Computed values

LDA run on RuRh₃Al₄ intermetallic [P4/mmm] finished: electronic density of states near the Fermi level (within about 0.2 eV) = 0.174 states/eV per atom, modulus of rigidity (Hill average) = 129.1 GPa, aggregate Young's modulus Y (VRH) = 326.1 GPa, second-order elastic constant C11 = 402.5 GPa, second-order elastic constant C12 = 143.8 GPa, second-order elastic constant C13 = 141.2 GPa
TASK run on Ta₃Mo₄ intermetallic [I4/mmm], (1 0 1) surface plane, film 9.5 angstroms in thickness finished: electronic density of states near the Fermi level (within about 0.2 eV) = 0.889 states/eV per atom
HISS run on La₅Ga₄Al intermetallic [P4/mmm], (1 0 1) surface plane, film 10.9 angstroms in thickness finished: electronic density of states near the Fermi level (within about 0.2 eV) = 0.520 states/eV per atom
mTASK run on SrLaPd2As2 [P-3m1], (11-20) surface, 6.5 Å film finished: electronic density of states near the Fermi level (within about 0.2 eV) = 0.693 states/eV per atom
SCAN run on Zr₂N₂Te [P6₃/mmc] finished: electronic density of states near the Fermi level (within about 0.2 eV) = 0.095 states/eV per atom
LDA run on Zr2AgIn [Cmmm] finished: electronic density of states near the Fermi level (within about 0.2 eV) = 0.834 states/eV per atom, avg. Fermi velocity vF = 4.598 10⁵ m/s
LDA run on V₄C₂SSe [P6̄m2] finished: electronic density of states near the Fermi level (within about 0.2 eV) = 0.641 states/eV per atom
LDA+U run on SrRhGa intermetallic [P4/nmm] finished: electronic density of states near the Fermi level (within about 0.2 eV) = 0.310 states/eV per atom
LDA+SOC run on TaSi₂C₃ [P3m1], uniaxial strain ε = +1% along [0001] finished: electronic density of states near the Fermi level (within about 0.2 eV) = 0.427 states/eV per atom
r2SCAN run on Ca₃Mg intermetallic [Cmcm] finished: electronic density of states near the Fermi level (within about 0.2 eV) = 1.065 states/eV per atom
LDA run on Ni₃InAl₂ intermetallic [P4/mmm], (1 0 1) surface plane, film 11.1 angstroms in thickness finished: electronic density of states near the Fermi level (within about 0.2 eV) = 0.500 states/eV per atom
MS2 run on AuCu5 [P-62m] finished: electronic density of states near the Fermi level (within about 0.2 eV) = 0.314 states/eV per atom
PBEsol run on NiAl₄Pb intermetallic [P4/mmm] finished: electronic density of states near the Fermi level (within about 0.2 eV) = 0.429 states/eV per atom, modulus of rigidity (Hill average) = 15.16 GPa, aggregate Young's modulus Y (VRH) = 42.01 GPa, second-order elastic constant C11 = 139.1 GPa, second-order elastic constant C12 = 49.04 GPa, second-order elastic constant C13 = 55.96 GPa
WC run on Ir2MnAl [P4/mmm] finished: electronic density of states near the Fermi level (within about 0.2 eV) = 0.639 states/eV per atom, avg. Fermi velocity vF = 2.800 10⁵ m/s, spin polarisation in the vicinity of the Fermi level = 86.95 %, maximum spin magnetic moment on a single atom = 3.554 μB
LAK run on VPt₇ intermetallic [Fm3̄m], pressurized to 8 GPa finished: electronic density of states near the Fermi level (within about 0.2 eV) = 1.315 states/eV per atom, spin polarisation in the vicinity of the Fermi level = -10.11 %, maximum spin magnetic moment on a single atom = 0.285 μB
HSE06 run on BaNiPF [P4/nmm], +1.6% biaxial strain in the (001) plane, other dimensions held finished: electronic density of states near the Fermi level (within about 0.2 eV) = 0.281 states/eV per atom
TASK run on Mo4ReS8Se2 [Cm], sheet, 2 layers (remark: doubtful: the average over energy may be far from the value at the Fermi level itself, and can even change the other way) finished: electronic density of states near the Fermi level (within about 0.2 eV) = 0.473 states/eV per atom
vdW-DF3-opt2 run on WMoSn intermetallic [I4/mmm], (001) in-plane biaxial strain of +1%, no out-of-plane cell relaxation finished: electronic density of states near the Fermi level (within about 0.2 eV) = 0.364 states/eV per atom
r2SCAN run on Mo₃Ru₃Ga₂ intermetallic [R3m], ε_biax = +3% in the (0001) plane finished: electronic density of states near the Fermi level (within about 0.2 eV) = 0.331 states/eV per atom, energy relative to the unstrained structure = 32.21 meV/atom, direction-averaged in-plane stress σip (positive for tension) = 11.38 GPa
rMS-RPBEl run on Pd₂Au intermetallic [Immm] finished: electronic density of states near the Fermi level (within about 0.2 eV) = 1.424 states/eV per atom, avg. Fermi velocity vF = 2.850 10⁵ m/s
r2SCAN run on Mg2ZrRh [P4mm], (110) surface, 6.9 Å film finished: electronic density of states near the Fermi level (within about 0.2 eV) = 0.670 states/eV per atom
OFR2 run on MgIr₂Ga₂ intermetallic [P4/mbm], pressurized to 6 GPa finished: electronic density of states near the Fermi level (within about 0.2 eV) = 0.238 states/eV per atom
TASK run on PtCu2Al2 [P3m1] finished: electronic density of states near the Fermi level (within about 0.2 eV) = 0.284 states/eV per atom
HSE06 run on MnPt3Cu [Cmcm], (110) surface, 7.6 Å film (remark: not the ground state) finished: electronic density of states near the Fermi level (within about 0.2 eV) = 0.344 states/eV per atom, spin polarisation in the vicinity of the Fermi level = 4.31 %, maximum spin magnetic moment on a single atom = 4.498 μB